formula, space group, case, method, remark, result, measured
antifluorite Na2S, Fm-3m, Ce on Na's site, r2SCAN with HSE06 band edges, further charges may be stable, transition level above valence band (+2/+1) 2.50 eV; transition level below conduction band (+2/+1) 1.03 eV, -
triclinic Al2BaO14P4, "P-1, triclinic", "N_O center, lattice site 2i, frac. coords [0.32, 0.37, 0.24]", HSE06, -, transition level above valence band (0/-1) 3.12 eV; transition level below conduction band (0/-1) 4.35 eV, -
AlO3Sc perovskite, "Pnma, orthorhombic", Mg_Sc center, r2SCAN with HSE06 band edges, further charges may be stable, transition level above valence band (0/-1) 1.00 eV; transition level below conduction band (0/-1) 5.58 eV, -
open-framework Si (Si24), "Cmcm, orthorhombic", Cu_i center, HSE06, -, transition level above valence band (+1/0) 1.00 eV; transition level below conduction band (+1/0) 0.03 eV, "Si (Fd-3m): defect level below the conduction band 0.15 eV (for Cu, donor, interstitial Cu)"
tetragonal Al2CS, "I-42d, tetragonal", Co_Al center, HSE06, -, transition level above valence band (+1/0) 0.35 eV; transition level below conduction band (+1/0) 2.18 eV; transition level above valence band (0/-1) 1.34 eV; transition level below conduction band (0/-1) 1.18 eV, -
As2O5, P212121, "Si on As's site, site 4a at 0.12 0.03 0.28", r2SCAN with HSE06 band edges, further charges may be stable, transition level above valence band (0/-1) 1.28 eV; transition level below conduction band (0/-1) 2.49 eV, -
hexagonal CuS7SiY3, "P63, hexagonal", V_Si center, r2SCAN with HSE06 band edges, further charges may be stable, transition level above valence band (+2/+1) 0.90 eV; transition level below conduction band (+2/+1) 1.85 eV; transition level above valence band (+1/0) 1.01 eV; transition level below conduction band (+1/0) 1.74 eV; transition level above valence band (0/-2) 1.33 eV; transition level below conduction band (0/-2) 1.42 eV, -
amorphous SiO (atomic ratio Si:O = 33.3:66.7), -, "Co_Si center, average over sites", r²SCAN, the same calculation in HSE06 failed its lab check; a learned potential made the glass, transition level above valence band (+1/0) -0.07 eV; transition level above valence band (0/-1) 2.49 eV; transition level above valence band (-1/-2) 5.13 eV, -
orthorhombic Ba2C2F3O6Y, "Pbcn, orthorhombic", "V_F center, 4c (0, 0.1, 0.25)", r2SCAN with HSE06 band edges, further charges may be stable, transition level above valence band (+1/0) 5.29 eV; transition level below conduction band (+1/0) 2.07 eV; transition level above valence band (0/-1) 5.91 eV; transition level below conduction band (0/-1) 1.46 eV, -
monoclinic MgBe2S3 (magnesium beryllium sulfide), "Cc, monoclinic", Ho_Mg center, r2SCAN with HSE06 band edges, further charges may be stable; 4f levels left out, transition level above valence band (+1/0) 3.40 eV; transition level below conduction band (+1/0) 0.72 eV, -
amorphous ZrO2, -, "Os on Zr's site, mean over sites", HSE06, this method failed its lab check; a learned potential made the glass, transition level above valence band (+2/+1) 1.55 eV; transition level below conduction band (+2/+1) 3.66 eV; transition level above valence band (+1/0) 2.58 eV; transition level below conduction band (+1/0) 2.63 eV; transition level above valence band (0/-1) 3.25 eV; transition level below conduction band (0/-1) 1.96 eV, -
monoclinic Ba5SrO6 (barium strontium oxide), "C2/m, monoclinic", "N_O center, lattice site 4i, frac. coords [0.26, 0, 0.75]", r2SCAN with HSE06 band edges, -, transition level above valence band (0/-1) 2.23 eV; transition level below conduction band (0/-1) 1.25 eV, -
amorphous HfSiO (atomic ratio Hf:Si:O = 16.7:16.7:66.7), -, "Fe_Si center, average over sites", HSE06, this method failed its lab check; a learned potential made the glass, transition level above valence band (+1/0) 1.03 eV; transition level below conduction band (+1/0) 4.91 eV; transition level above valence band (0/-1) 1.51 eV; transition level below conduction band (0/-1) 4.43 eV; transition level above valence band (-1/-2) 4.15 eV; transition level below conduction band (-1/-2) 1.79 eV, -
tetragonal BaCuFSe, "P4/nmm, tetragonal", V_Cu center, r2SCAN with HSE06 band edges, -, transition level above valence band (0/-1) 0.10 eV; transition level below conduction band (0/-1) 2.45 eV, -
orthorhombic BaCO3, "Pnma, orthorhombic", "V_O center, Wyckoff position 8d at (0.08, 0.04, 0.82)", r2SCAN with HSE06 band edges, -, transition level above valence band (+2/+1) 1.48 eV; transition level below conduction band (+2/+1) 4.80 eV; transition level above valence band (+1/0) 2.52 eV; transition level below conduction band (+1/0) 3.75 eV; transition level above valence band (0/-1) 5.88 eV; transition level below conduction band (0/-1) 0.40 eV, -
tetragonal ordered Cd0.2Zn0.8Se, "I-4m2, tetragonal", V_Cd center, r2SCAN with HSE06 band edges, -, transition level above valence band (-1/-2) 0.94 eV; transition level below conduction band (-1/-2) 1.17 eV, -
rhombohedral K2LiAlH6 (potassium lithium aluminum hydride), "R-3m, rhombohedral", V_Li center, r2SCAN with HSE06 band edges, further charges may be stable, transition level above valence band (+1/-1) 1.59 eV; transition level below conduction band (+1/-1) 2.09 eV, -
zinc-blende Si0.5Ge0.5, -, "F_i–P_Ge pair, compositionally ordered alloy", HSE06, P_Ge–F_i(+2) can rearrange into a lower defect; at or just beyond a band edge in HSE06, transition level above valence band (+2/0) 0.00 eV; transition level below conduction band (+2/0) 1.09 eV, -
hexagonal K6Na3GaSb4 (potassium sodium gallium antimonide), "P63/mmc, hexagonal", K_Na center, r2SCAN+rVV10 with HSE06 band edges, -, transition level above valence band (+1/0) 0.08 eV; transition level below conduction band (+1/0) 1.30 eV, -
Ba2TiS4, P21/m, "F on S's site, site 4f at -0.01 0.01 0.72", HSE06, further charges may be stable, transition level above valence band (+1/0) 2.30 eV; transition level below conduction band (+1/0) 1.00 eV, -
InNbO4, P2/c, "O vacancy, site 4g at 0.24 0.12 0.6", r2SCAN with HSE06 band edges, further charges may be stable, transition level above valence band (+2/0) 3.27 eV; transition level below conduction band (+2/0) 1.53 eV; transition level above valence band (0/-1) 4.09 eV; transition level below conduction band (0/-1) 0.71 eV; transition level above valence band (-1/-2) 4.67 eV; transition level below conduction band (-1/-2) 0.14 eV, -
monoclinic Al2Se3 (aluminum selenide), "Cc, monoclinic", "Mn_Al center, site at 0 0.07 0, multiplicity 4, Wyckoff letter a", r2SCAN with HSE06 band edges, -, transition level above valence band (+1/0) 0.18 eV; transition level below conduction band (+1/0) 2.71 eV; transition level above valence band (0/-1) 0.63 eV; transition level below conduction band (0/-1) 2.26 eV, -
α-Al2O3, R-3c, Ge on Al's site next to N on O's site, HSE06, -, transition level above valence band (+2/+1) 0.81 eV; transition level below conduction band (+2/+1) 7.29 eV; transition level above valence band (+1/0) 1.96 eV; transition level below conduction band (+1/0) 6.14 eV; transition level above valence band (0/-2) 6.42 eV; transition level below conduction band (0/-2) 1.68 eV, -
rhombohedral ordered ZnSe0.8S0.2, "R3m, rhombohedral", F_S center, r2SCAN with HSE06 band edges, -, transition level above valence band (+1/-1) 1.93 eV; transition level below conduction band (+1/-1) 0.52 eV, -
Li2PdO2, Immm, interstitial Pd, DD-RSH-CAM, -, transition level above valence band (-1/-2) 3.70 eV; transition level below conduction band (-1/-2) 1.15 eV, -
trigonal HfMo2O8, "P-31c, trigonal", "Cl_O center, lattice site 12i, frac. coords [0.05, 0.36, 0.8]", HSE06, -, transition level above valence band (+1/0) 3.50 eV; transition level below conduction band (+1/0) 1.17 eV, -
rhombohedral BaTiF6 (barium titanium fluoride), "R-3m, rhombohedral", Al_Ti center, HSE06, further charges may be stable, transition level above valence band (0/-1) 1.43 eV; transition level below conduction band (0/-1) 5.28 eV, -
tetragonal AgZn2InTe4 (silver zinc indium telluride), "I-42m, tetragonal", V_In center, r2SCAN+rVV10 with HSE06 band edges, further charges may be stable, transition level above valence band (+1/0) 0.01 eV; transition level below conduction band (+1/0) 1.52 eV; transition level above valence band (-2/-3) 1.11 eV; transition level below conduction band (-2/-3) 0.42 eV, -
triclinic Cd(CH4N2S)2(SCN)2·2H2O, "P-1, triclinic", "V_H center, lattice site 2i, frac. coords [0.07, 0.38, 0.34]", HSE06, further charges may be stable, transition level above valence band (+1/0) 0.69 eV; transition level below conduction band (+1/0) 4.05 eV; transition level above valence band (0/-1) 1.41 eV; transition level below conduction band (0/-1) 3.32 eV, -
tetragonal CaCu2O4 (calcium copper oxide), "I41/a, tetragonal", H_i center, HSE06, -, transition level above valence band (+1/0) 1.67 eV; transition level below conduction band (+1/0) 0.60 eV, -
BiCuO2, P21/m, interstitial H, r2SCAN+rVV10 with HSE06 band edges, -, transition level above valence band (+1/-1) 1.57 eV; transition level below conduction band (+1/-1) 0.26 eV, -
chalcopyrite Ga0.5Al0.5As, -, H_i center, r2SCAN with HSE06 band edges, -, transition level above valence band (+1/-1) 0.80 eV; transition level below conduction band (+1/-1) 1.28 eV, -